Simulation summary

DFT-HSE06 gives Ba3WO6 (space group R-3, rhombohedral) a unit cell volume (hexagonal axes, 30 atoms) of 507.0 Å³.
DFT-r2SCAN predicts that chalcopyrite CuGaS2 has a volume of the unit cell (Z = 4) of 297.3 Å³.
AM05 predicts that AlNbO4 (space group P-4m2, tetragonal) has a cell volume V (6 atoms) of 58.89 Å³ and a volume per atom of 9.815 Å³.
DFT (LDA) predicts that pretulite (ScPO4) has a unit cell volume of 242.6 Å³, a number of atoms in the cell of 24 and a volume per atom of 10.11 Å³.
OFR2 predicts that Au5In (space group P4/mmm, tetragonal) has a cell volume V (6 atoms) of 108.3 Å³.
DFT-r2SCAN gives Ca4La2Ru (space group C2/m, monoclinic) a conventional cell volume of 527.4 Å³ and a number of atoms in the cell of 14.
PET-OMat-S (machine-learned potential) predicts that Mg6S3SeTe2 (space group P3m1, trigonal) has a cell volume of 326.1 Å³, a number of atoms in the cell of 12 and a volume per atom of 27.18 Å³.
optPBE-vdW gives Zr3NiN (space group Cmcm, orthorhombic) a cell volume of 327.2 Å³ and a number of formula units Z of 4.
DFT-PBEsol predicts that La3YAl4O12 (space group Im-3m, cubic) has a volume of the unit cell of 422.5 Å³, a number of atoms in the cell of 40 and a volume per atom of 10.56 Å³.
PET-MAD-S 1.6+D3(BJ) (machine-learned potential) predicts that In3GaP4 (space group P-43m, cubic) has a unit cell volume of 191.3 Å³ and a number of atoms in the cell of 8.
GFN1-xTB (tight binding) gives In7As6Sb (space group I-4m2, tetragonal) a volume of the conventional unit cell (28 atoms) of 813.1 Å³ and a volume per atom of 29.04 Å³.
rev-vdW-DF2 predicts that In4Al4Se3S5 (space group Pm, monoclinic) has a unit-cell volume (16 atoms) of 404.4 Å³.
r²SCAN+rVV10 gives AlSi3C3NF (space group P-3m1) a conventional cell volume of 192.6 Å³, a number of formula units Z of 2 and a volume per atom of 10.70 Å³.
DFT-PBE gives HgF2 (space group I4/mcm, tetragonal) a cell volume of 178.8 Å³ and a number of formula units Z of 4.
r²SCAN+rVV10 predicts that ZrWSe2Te2 (space group P-3m1) has a conventional cell volume of 150.9 Å³ and a number of atoms in the cell of 6.
DFT-r2SCAN gives GaAlO3 (space group Pnma, orthorhombic) a unit-cell volume of 176.2 Å³, a number of formula units Z of 4 and a volume per atom of 8.810 Å³.
GFN1-xTB (tight binding) gives AlAs (space group C2/m) a volume of the conventional unit cell (8 atoms) of 188.3 Å³.
HSE06+D3 gives Zr2BrCl3I4 (space group P1, triclinic) a unit-cell volume of 376.7 Å³ and a number of formula units Z of 1.
MS2 predicts that TaGe (space group Cmmm, orthorhombic) has a volume of the unit cell (4 atoms) of 74.88 Å³.
DFT-HSE06 predicts that Ti2Cu3Ni (space group Cmmm) has a volume of the conventional unit cell of 158.0 Å³, a number of atoms in the cell of 12 and a volume per atom of 13.17 Å³.
r²SCAN+rVV10 gives NbRuW17S35 (space group P3m1, trigonal) a conventional cell volume (54 atoms) of 965.0 Å³.
DFT-r2SCAN gives Ba6IrPt (space group R-3, rhombohedral) a volume of the conventional unit cell (hexagonal axes) of 1171 Å³, a number of formula units Z of 3 and a volume per atom of 48.79 Å³.
PET-OMat-S (machine-learned potential) predicts that MgZnP (space group C2/m, monoclinic) has a cell volume V (Z = 4) of 226.6 Å³ and a volume per atom of 18.88 Å³.
HSEsol gives ZnAlPSe (space group R3m) a volume of the unit cell (hexagonal axes, 12 atoms) of 253.8 Å³ and a volume per atom of 21.15 Å³.